DFT results

Q: What does r2SCAN+U give for Ni$_{10}$Si$_{3}$O$_{16}$ (R$\bar{3}$m) (remark: the magnetic order is undecided)?
A: The largest atomic magnetic moment is 1.72 μB, the μ_0M_s is 0.34 T and the energetic preference for ferromagnetism over the lowest-lying alternative ordering is -58.7 meV per magnetic atom.

Q: What does DFT-PBEsol give for NaSr$_{11}$Ti$_{8}$V$_{4}$N$_{24}$ (P4mm) (remark: the magnetic order is undecided)?
A: The largest atomic magnetic moment is 0.25 μB, the μ_0M_s is 0.00 T, the magnitude of the spin polarisation P at the Fermi energy is 0.00 % and the energetic preference for ferromagnetism over the lowest-lying alternative ordering is -4 meV per magnetic atom.

Task: estimate the DFT-PBEsol result for Nd$_{3}$Tb$_{3}$CrSbTe (P$\bar{6}$) (remark: 4f moments left out).
Answer: largest atomic magnetic moment 2.30 μB, μ_0M_s 0.00 T, magnitude of the spin polarisation P at the Fermi energy 0.00 % and energetic preference for ferromagnetism over the lowest-lying alternative ordering -31 meV per magnetic atom

Q: What does DFT-r2SCAN give for YVCo$_{3}$ (P4/nmm)?
A: The largest atomic magnetic moment is 1.81 μB, the μ_0M_s is 0.71 T, the magnitude of the spin polarisation P at the Fermi energy is 13 % and the energetic preference for ferromagnetism over the lowest-lying alternative ordering is 5 meV per magnetic atom.

Q: What does r2SCAN+U give for Cu$_{2}$CrO$_{5}$ (I4$_{1}$/a)?
A: The largest atomic magnetic moment is 0.66 μB, the μ_0M_s is 0.00 T and the energetic preference for ferromagnetism over the lowest-lying alternative ordering is -9 meV per magnetic atom.

Q: What does r2SCAN+U give for CuTi$_{2}$MoO$_{6}$ (Pmma) (remark: the magnetic order is undecided)?
A: The largest atomic magnetic moment is 1.16 μB, the μ_0M_s is 0.00 T, the magnitude of the spin polarisation P at the Fermi energy is 0.00 % and the energetic preference for ferromagnetism over the lowest-lying alternative ordering is -1 meV per magnetic atom.

Task: estimate the DFT-r2SCAN result for V$_{2}$Mn$_{3}$Ge$_{3}$ (P6$_{3}$/mcm).
Answer: largest atomic magnetic moment 3.61 μB, μ_0M_s 0.99 T, magnitude of the spin polarisation P at the Fermi energy 4 % and energetic preference for ferromagnetism over the lowest-lying alternative ordering 12 meV per magnetic atom

Task: estimate the r2SCAN+rVV10 result for NiCrF$_{6}$ (R$\bar{3}$).
Answer: largest atomic magnetic moment 1.79 μB, μ_0M_s 0.00 T and energetic preference for ferromagnetism over the lowest-lying alternative ordering -49 meV per magnetic atom

Task: estimate the r2SCAN+rVV10 result for CoAl$_{2}$S$_{4}$ (I$\bar{4}$).
Answer: largest atomic magnetic moment 2.36 μB, μ_0M_s 0.00 T and energetic preference for ferromagnetism over the lowest-lying alternative ordering -7.6 meV per magnetic atom

Task: estimate the r2SCAN+rVV10 result for TiSn$_{2}$As$_{4}$ (P3m1) (remark: the magnetic order is undecided).
Answer: largest atomic magnetic moment 0.32 μB, μ_0M_s 0.00 T, magnitude of the spin polarisation P at the Fermi energy 0.00 % and energetic preference for ferromagnetism over the lowest-lying alternative ordering -1 meV per magnetic atom

Q: What does r2SCANh give for Ni$_{3}$MnO$_{6}$ (R3)?
A: The largest atomic magnetic moment is 2.50 μB, the μ_0M_s is 0.13 T and the energetic preference for ferromagnetism over the lowest-lying alternative ordering is -58 meV per magnetic atom.

Q: What does DFT-r2SCAN give for CaMn$_{2}$As$_{2}$ (P$\bar{3}$m1)?
A: The largest atomic magnetic moment is 4.05 μB, the μ_0M_s is 0.00 T and the energetic preference for ferromagnetism over the lowest-lying alternative ordering is -329 meV per magnetic atom.